First-principles data

Q: What does HSE06 give for wurtz-stannite Cu$_2$CdSiS$_4$?
A: The density is 4.22 g/cm3 and the formation energy with respect to competing phases is -31 meV per atom.
In experiments on it, the density is 4.258 g/cm³ (wurtz-stannite, 300 K, X-ray).

Task: estimate the PBEsol result for Mn$_4$CuO$_8$ (100) (No. 12) (11.3 Å thin film).
Answer: mean nearest-neighbour distance 1.859 Å, film thickness t from the outermost nuclear positions 10.38 Å and smallest interatomic separation 1.793 Å

Task: estimate the r2SCAN with HSE06 band edges result for a N vacancy (VN) in Mg$_2$GaPN$_4$ (No. 31) (site 4b, x/a = 0.22, y/b = 0.81, z/c = 0.09) (remark: further charges may be stable).
Answer: trap level E$_t$ − E$_v$ (+3/+2) 0.45 eV, trap depth E$_c$ − E$_t$ (+3/+2) 3.60 eV, trap level E$_t$ − E$_v$ (+2/+1) 0.60 eV, trap depth E$_c$ − E$_t$ (+2/+1) 3.45 eV, trap level E$_t$ − E$_v$ (+1/0) 2.33 eV and trap depth E$_c$ − E$_t$ (+1/0) 1.72 eV

Q: What does r2SCAN give for UCoAl (No. 189)?
A: The U-6d N(E$_F$) per eV per U atom is 0.45, the U-5f N(E$_F$) per eV per U atom is 1.26, the Co-3d N(E$_F$) per eV per Co atom is 0.30 and the Al-3p N(E$_F$) per eV per Al atom is 0.27.

Task: estimate the r2SCAN result for Pb substituting for Ag in Mg2AgInSe4 (Cm) (1 in 4).
Answer: substitutional energy 0.80 eV

Task: estimate the LDA result for ordered In$_{0.75}$Ga$_{0.25}$P$_{0.75}$As$_{0.25}$ (No. 38).
Answer: calculated electronic band gap 0.35 eV

Q: What does r2SCAN give for orthorhombic AgSCN (No. 58)?
A: The ion-clamped dielectric constant is 3.68, the ionic permittivity is 3.72, the refractive index n is 1.92, the birefringence Δn is 0.254, the reflectance R (hν < E$_g$) is 0.099 and the electronic dipole polarizability is 9.12 Å³ per formula unit.

Task: estimate the r2SCAN result for MoPd$_7$ (No. 139).
Answer: Mo-4d N(E$_F$) per eV per Mo atom 1.86 and Pd-4d N(E$_F$) per eV per Pd atom 0.53